Computed values

r²SCAN predicts that nickel hydride (NiH) (No. 221) has a unit-cell volume of 42.48 Å³, a number of atoms in the cell of 6 and a volume per atom of 7.080 Å³.
r²SCAN+rVV10 gives Lu₂MgSe₄ (No. 227) a cell volume (Z = 8) of 1483 Å³ and a volume per atom of 26.48 Å³.
SevenNet-l3i5 (machine-learned potential) predicts that MnPt₆Ru (No. 225) has a conventional cell volume (32 atoms) of 485.5 Å³ and a volume per atom of 15.17 Å³.
SCAN predicts that 1T-titanium diselenide has a unit-cell volume (Z = 1) of 68.28 Å³.
PBE+D3(BJ) gives Hf4Se4Te3S (P3m1) a unit cell volume of 310.5 Å³ and a number of atoms in the cell of 12.
r²SCAN predicts that CdCrTe₂ (No. 122) has a cell volume of 524.3 Å³, a number of formula units Z of 4 and a volume per atom of 32.77 Å³.
HSE06 gives AsIn₂Ni₄SbTi₄ (No. 82) a unit cell volume of 393.1 Å³ and a number of formula units Z of 2.
r²SCAN gives AlB₄Mo (No. 191) a unit cell volume (6 atoms) of 51.48 Å³.
r²SCAN predicts that Li11N4H (P63mc) has a cell volume V of 275.5 Å³ and a number of atoms in the cell of 32.
optB88-vdW predicts that Al₃Pd₂Sm (No. 191) has a volume of the conventional unit cell of 108.1 Å³ and a number of atoms in the cell of 6.
HSE06 gives F₆HgRh (No. 148) a unit cell volume (hexagonal axes, 24 atoms) of 362.4 Å³ and a volume per atom of 15.10 Å³.
PBE+U predicts that Fe₄GdGe₂ (No. 58) has a cell volume V of 210.7 Å³ and a number of formula units Z of 2.